Calculations on orthorhombic lanthanum titanium trioxide with r2SCAN yield a unit cell volume (20 atoms) of 248.8 Å³ and a volume per atom of 12.44 Å³.
With r2SCAN, we obtain for Zr₅C₂N₃ in I4/mmm, tetragonal a unit cell volume of 249.5 Å³ and a number of atoms in the cell of 20.
Calculations on Ga₂NP in P3m1, trigonal with MACE-MPA-0+D3(BJ) (machine-learned potential) yield a unit-cell volume (Z = 3) of 186.0 Å³.
With r2SCAN, we obtain for IrErSi₃ in I4mm, tetragonal a volume of the conventional unit cell (Z = 2) of 169.6 Å³.
Calculations on Al₂Cd₄Y₃ in C2/m, monoclinic with PBEsol yield a volume of the unit cell (18 atoms) of 405.6 Å³.
With PBEsol, we obtain for Os₂Sb₂TeS in P-1, triclinic a unit cell volume of 243.5 Å³ and a number of atoms in the cell of 12.
Calculations on TiZr₂Hf₂ in Cmcm, orthorhombic with r2SCAN yield a volume of the unit cell of 438.6 Å³ and a number of atoms in the cell of 20.
With PBEsol, we obtain for In₂Ti₄Hf₂C in I4/mmm, tetragonal a unit cell volume (18 atoms) of 308.6 Å³.
With r2SCAN, we obtain for Ni₂LaSi in R-3m, rhombohedral a conventional cell volume (hexagonal axes) of 208.3 Å³, a number of atoms in the cell of 12 and a volume per atom of 17.36 Å³.
With B3LYP, we obtain for Ca₃CrZr₄As₈O₃₂ in I-42m, tetragonal a cell volume V (Z = 2) of 1194 Å³ and a volume per atom of 12.44 Å³.
With PBE+U, we obtain for VYMg₂O₆ in Cmcm, orthorhombic a unit cell volume of 545.2 Å³, a number of formula units Z of 4 and a volume per atom of 13.63 Å³.
With PBEsol, we obtain for anatase-type SnO2 in I41/amd a unit-cell volume (Z = 4) of 164.0 Å³.
With r2SCAN, we obtain for C49 titanium disilicide a conventional cell volume (12 atoms) of 169.9 Å³ and a volume per atom of 14.16 Å³.
Calculations on Ga₂AuIr₈Ta₉Ge₇ in Imm2, orthorhombic with r2SCAN yield a unit-cell volume of 971.5 Å³, a number of formula units Z of 2 and a volume per atom of 17.99 Å³.
Calculations on Mo₂ZrN₃ in Cmc2₁, orthorhombic with PBEsol yield a unit cell volume of 252.9 Å³ and a number of atoms in the cell of 24.
With PBEsol, we obtain for NbTaLi₂O₆ in R3, rhombohedral a cell volume (hexagonal axes) of 316.4 Å³, a number of atoms in the cell of 30 and a volume per atom of 10.55 Å³.
Calculations on Cu₃NiSc₄ in P4/mmm, tetragonal with r2SCAN+rVV10 yield a volume of the conventional unit cell of 131.5 Å³, a number of formula units Z of 1 and a volume per atom of 16.43 Å³.
Calculations on Mg8CoSn2 in C2/m with r2SCAN yield a unit cell volume of 469.7 Å³, a number of atoms in the cell of 22 and a volume per atom of 21.35 Å³.
Calculations on PbZrBaO₅ in C2/c, monoclinic with PBEsol yield a cell volume (Z = 4) of 528.4 Å³.
With r2SCAN+rVV10, we obtain for scandium sesquioxide in R-3c, rhombohedral a cell volume V (hexagonal axes, Z = 6) of 348.0 Å³.
With PBE+D3(BJ), we obtain for Hf₃S₄Se₂ in C2/m, monoclinic a volume of the conventional unit cell (18 atoms) of 405.3 Å³.
Calculations on Nb₂Ti₂HfN₅ in R3m, rhombohedral with PET-MAD-S 1.6 (machine-learned potential) yield a conventional cell volume (hexagonal axes, Z = 3) of 314.5 Å³.
Calculations on Al₂Fe₇Sc₃ in R-3m, rhombohedral with r2SCAN yield a unit cell volume (hexagonal axes, Z = 3) of 527.0 Å³ and a volume per atom of 14.64 Å³.
Calculations on Sc3ZnGa3 in C2/m with r2SCAN yield a unit cell volume (28 atoms) of 526.7 Å³.